Simulation summary

* W₆SiAs (space group Pm3̄, #200): r2SCAN-L cell volume V 122.4 Å³, number of formula units Z 1
* alpha-K₂Hg₃Sn₂S₈: PBE+D3 cell volume V 1631 Å³, number of atoms in the cell 60
* Mg₂Pt₃Pd₈ (space group P1̄, #2): EAM (force field) cell volume V 200.8 Å³, number of atoms in the cell 13
* Ga₂BiSbO₈ (space group Immm, #71): DFT-PBEsol cell volume V 272.1 Å³, number of formula units Z 2
* Mg3Pd4Ga2 (space group P-3m1): r2SCAN+SOC cell volume V 138.7 Å³, number of atoms in the cell 9
* SrBrI (space group P3m1): rev-vdW-DF2 cell volume V 121.8 Å³, number of formula units Z 1
* α-BiBO: DFT-r2SCAN cell volume V (20 atoms) 251.4 Å³, volume per atom 12.57 Å³
* Rb6SeI4 (space group R-3c): DFT-r2SCAN cell volume V (hexagonal axes) 3239 Å³, number of atoms in the cell 66
* Ti₂HfBi (space group P4/mmm, #123): MS-B86bl cell volume V (4 atoms) 79.99 Å³
* MnPtTe2 (space group Pmma): PET-OMat-S (machine-learned potential) cell volume V (Z = 2) 176.6 Å³
* Na₃BiCr₂S₆ (space group C2/m, #12): DFT-r2SCAN cell volume V (Z = 2) 478.3 Å³, volume per atom 19.93 Å³
* Sc₄P₃N (space group Pm3̄m, #221): DFT-PBEsol cell volume V (8 atoms) 131.9 Å³
* Ga₃VO₆ (space group R3, #146): r2SCAN+U cell volume V (hexagonal axes, Z = 3) 294.3 Å³, volume per atom 9.810 Å³
* ordered Ba₀.₃₇₅Sr₀.₂₅Ca₀.₃₇₅ (space group Immm, #71): DFT-r2SCAN cell volume V 881.3 Å³, number of atoms in the cell 16
* CuGaVO₅ (space group Pnma, #62): r2SCANh cell volume V (Z = 4) 377.0 Å³
* ScPt₂Zn (space group P6₃/mmc, #194): DFT-PBEsol cell volume V 133.3 Å³, number of atoms in the cell 8, volume per atom 16.66 Å³